Task: estimate the DFT (r2SCAN) result for Sr3PdIrO6 (#15).
Answer: bulk modulus 111 GPa

Q: What does DFT (r2SCAN) give for V2Ni3Pt (#25)?
A: The states at the Fermi level per eV per atom of its element (V 3d) is 1.02, the states at the Fermi level per eV per atom of its element (Ni 3d) is 0.58 and the states at the Fermi level per eV per atom of its element (Pt 5d) is 0.26.

Task: estimate the DFT (r2SCAN) result for Ti4CoNi (#123).
Answer: mean interband ε2 from 800 to 2500 nm 40

Task: estimate the r2SCAN+rVV10 result for CsCeSnSe3 (P21/m).
Answer: distance to the next valence band of its spin 0.00 eV and distance to the valence top of the other spin 0.85 eV

Q: What does r2SCAN+U+rVV10 give for CsSrTiI6 (#1)?
A: The mean Bader basin volume (Cs) is 39.0 Å³, the mean Bader basin volume (Sr) is 22.3 Å³, the mean Bader basin volume (Ti) is 11.8 Å³ and the mean Bader basin volume (I) is 49.9 Å³.

Task: estimate the DFT (r2SCAN) result for Pt3AgB (#187).
Answer: states at Fermi level with spin-orbit coupling 0.32 per eV per atom

Q: What does DFT (r2SCAN) give for Mn2Pd4InSb (#166)?
A: The bulk modulus is 135 GPa.

Q: What does hybrid DFT (HSE06) give for ZrTaV4 (#51) (superlattice with a 2 + 2 repeat) (remark: doubtful: this method may have relaxed the cell to another structure than the given one)?
A: The bulk modulus is 176 GPa.

Q: What does r2SCAN+rVV10 give for SrAu2Se2 (#141) (for T = 300 K)?
A: The median free path (heat carriers) is 4.4 nm, the median speed (heat carriers) is 1.6 km/s and the median lifetime (heat carriers) is 1.9 ps.

Q: What does r2SCAN+rVV10 give for C4H4N4O2Zn (#14)?
A: The mean Bader basin volume (Zn) is 10.9 Å³, the mean Bader basin volume (C) is 6.9 Å³, the mean Bader basin volume (O) is 15.5 Å³, the mean Bader basin volume (N) is 13.4 Å³ and the mean Bader basin volume (H) is 5.9 Å³.

Task: estimate the DFT (r2SCAN) result for NaLiAu2F8 (C2/m) (+3.6% biaxial strain in the (001) plane) (remark: doubtful: two programs disagree under PBEsol).
Answer: lowest optical phonon at the zone centre (negative if imaginary) -96.20 cm⁻¹

Q: What does DFT (r2SCAN) give for Ta4FeZn (#124)?
A: The states at the Fermi level is 0.77 per eV per atom.